Computed values

BeTe(110)/CuGaSe2(110) interface | r2SCAN+rVV10 with HSE06 band edges (remark: this method missed its lab check) | barrier height for electrons going from CuGaSe2 to BeTe: 1.22 eV
ZnSe(110)/CuInS2(110) interface | r2SCAN+rVV10 (remark: this method missed its lab check) | barrier height for electrons going from CuInS2 to ZnSe: 0.74 eV
InP(110)/InAs(110) interface | HSE06 (remark: this method missed its lab check) | barrier height for electrons going from InAs to InP: 0.67 eV; vs experiment: the interface of InP with InAs: conduction band offset = 0.5 eV (InP's edge is the higher)
I-42d CuGaTe2(110) on F-43m ZnTe(110) | r2SCAN+rVV10 with HSE06 band edges (remark: this method missed its lab check) | barrier height for electrons going from ZnTe to CuGaTe2: -0.42 eV